formula	symmetry	case	method	remark	result
LaInGeS4	P21	S vacancy, site 2a at 0.41 0.52 0.64	DD-RSH-CAM	further charges may be stable	transition level ε(2+/0) measured from the VBM 0.59 eV; transition level ε(2+/0) measured down from the CBM 1.87 eV
polar orthorhombic zirconia	-	In-on-Zr substitution	r2SCAN with HSE06 band edges	further charges may be stable	transition level ε(+/0) measured from the VBM 0.71 eV; transition level ε(+/0) measured down from the CBM 4.79 eV; transition level ε(0/−) measured from the VBM 0.80 eV; transition level ε(0/−) measured down from the CBM 4.70 eV
tin disulfide (SnS$_2$)	Fd$\bar{3}$m, No. 227	S antisite on the Sn site	DD-RSH-CAM	further charges may be stable	transition level ε(+/0) measured from the VBM 0.97 eV; transition level ε(+/0) measured down from the CBM 1.54 eV
PZT 50/50 (Pb$_2$ZrTiO$_6$)	R3m, No. 160	interstitial Mo	hybrid DFT (HSE06)	further charges may be stable	transition level ε(+/0) measured from the VBM 3.17 eV; transition level ε(+/0) measured down from the CBM 0.73 eV; transition level ε(0/−) measured from the VBM 3.27 eV; transition level ε(0/−) measured down from the CBM 0.64 eV
yttrium borohydride (Y(BH$_4$)$_3$)	Fm$\bar{3}$c, No. 226	interstitial Y	r2SCAN with HSE06 band edges	further charges may be stable	transition level ε(3+/2+) measured from the VBM 2.56 eV; transition level ε(3+/2+) measured down from the CBM 3.34 eV; transition level ε(2+/+) measured from the VBM 4.10 eV; transition level ε(2+/+) measured down from the CBM 1.80 eV; transition level ε(+/0) measured from the VBM 4.65 eV
germanium disulfide (GeS$_2$)	P4$_2$/nmc, No. 137	F-on-S substitution	r2SCAN+rVV10 with HSE06 band edges	-	transition level ε(+/0) measured from the VBM 0.91 eV; transition level ε(+/0) measured down from the CBM 1.35 eV; transition level ε(0/−) measured from the VBM 1.35 eV; transition level ε(0/−) measured down from the CBM 0.91 eV
scheelite-type barium tungstate	-	Sm-on-Ba substitution	hybrid DFT (HSE06)	further charges may be stable; 4f levels left out	transition level ε(+/0) measured from the VBM 5.39 eV; transition level ε(+/0) measured down from the CBM 0.93 eV
SiSe2	P21/c	F on Se's site, site 4e at 0.28 0.03 0.62	hybrid DFT (HSE06)	-	transition level ε(+/−) measured from the VBM 1.98 eV; transition level ε(+/−) measured down from the CBM 1.11 eV
Sr$_2$TiO(PO$_4$)$_2$	Cc, No. 9	Nb-on-Ti substitution	r2SCAN with HSE06 band edges	further charges may be stable	transition level ε(+/0) measured from the VBM 3.63 eV
zinc-blende GaAs	F-43m	P on Ga's site	DD-RSH-CAM	-	transition level ε(2+/+) measured from the VBM 0.70 eV; transition level ε(2+/+) measured down from the CBM 0.83 eV; transition level ε(+/0) measured from the VBM 1.00 eV; transition level ε(+/0) measured down from the CBM 0.53 eV
monoclinic gallium oxide	-	Li-on-Ga substitution complexed with a Cl-on-O substitution	DFT (r2SCAN)	the host may rearrange around Cl_O–Li_Ga(+2)	transition level ε(2+/+) measured from the VBM -0.49 eV
SrVO$_2$(SeO$_3$)F	Pbca, No. 61	Li-on-Sr substitution	hybrid DFT (HSE06)	-	transition level ε(+/−) measured from the VBM 1.30 eV; transition level ε(+/−) measured down from the CBM 3.19 eV